Calculated properties

DFT (r2SCAN) predicts that glassy As0.45Se0.05S0.5 (remark: a learned potential made the glass) has an ε_s of 9.21.

MACE-MPA-0 (machine-learned potential) predicts that CaY2P (R-3m) has a lowest zone-center optical phonon frequency (negative if imaginary) of 43.50 cm-1.

r2SCAN with hybrid band edges gives amorphous Si0.7Ta0.3O2.15 on AlGaAs2 (remark: a learned potential made the glass; this method failed its lab check) a conduction band offset (insulator minus the semiconductor) of 0.99 eV and a valence band offset (barrier for holes from the semiconductor into the insulator) of 5.31 eV.

PBEsol + SOC gives Hf2Ag (I4/mmm) a Drude plasma frequency of 3.6 eV, an rms Fermi velocity of 0.48 ×10⁶ m/s, a sum of the spin-up and spin-down DOS at the Fermi energy of 0.42 per eV per atom, an electron–phonon coupling constant λ of 0.22, an electron–phonon transport coupling constant λ_tr of 0.23 and a phonon energy at which the cumulative transport electron-phonon coupling reaches half its total of 11 meV.

DFT (r2SCAN) predicts that Zr5AlSn2 (C2/c) has a lattice parameter a of 12.52 Å, a unit cell dimension b of 11.23 Å and a c-axis lattice parameter of 5.540 Å.

DFT (r2SCAN) predicts that Sc2MgNi3 (P4/mmm) has a bandwidth of hyperbolic dispersion of 0.00 eV and an avg. Im ε_inter for λ from 800 to 2500 nm of 20.

r2SCAN+rVV10 gives C14H15NO2S (P-1) an enthalpy of formation of -0.1 eV atom⁻¹.

DFT (r2SCAN) predicts that an Y0.6Hf0.4O1.7/Ge gate stack (remark: a learned potential made the glass; this method failed its lab check) has a volumetric mass density of the gate dielectric of 6.639 g/cm3 and an optical permittivity of the dielectric of 3.904.

r2SCAN+U predicts that NaGe2VO6 (C2/c) has a total magnetic moment per atom of 0.0 μB/atom.

DFT (r2SCAN) gives Sr5Zn2Ga (I4/mcm) a modulus of rigidity (G) of 14.0 GPa, an E of 35.1 GPa, a Poisson coefficient of 0.25, a D_calc of 3.73 g/cm3, a bulk modulus −V(∂P/∂V) of 23.8 GPa and an elastic anisotropy index Aᵁ of 0.17.

DFT (r2SCAN) predicts that Sc3Ni4Sn2 (P-3m1) has a number of 3d electrons per scandium atom in filled states of 2.0, a barycentre of the filled part of the Sc 3d band referenced to the Fermi energy of -2.26 eV, a number of 3d electrons per nickel atom in filled states of 8.9, a barycentre of the filled part of the Ni 3d band referenced to the Fermi energy of -1.86 eV, a number of 5s electrons per tin atom in filled states of 1.4 and a barycentre of the filled part of the Sn 5s band referenced to the Fermi energy of -8.44 eV.

r2SCAN+rVV10 with HSE06 band edges gives Te on Se's site in Zn4Te3Se (P-43m) (in the growth that favours it most) (remark: Its formation energy is below zero at every Fermi level, so either the crystal takes up this defect in bulk, or a competing phase that would limit it isn't listed) a defect formation energy at mid-gap of -0.12 eV.